crystal  symmetry  case  functional  remark  result
CaGe$_{3}$S$_{4}$  Pm  (010) biaxial strain, ε = -1.2%  r2SCAN+rVV10  doubtful: this method may have relaxed the cell to another structure than the given one  lowest zone-centre optic mode frequency (negative when imaginary) 53.15 cm⁻¹
CaNdNi$_{6}$  P3m1  -  r2SCAN meta-GGA  -  V/N 14.5 Å³/atom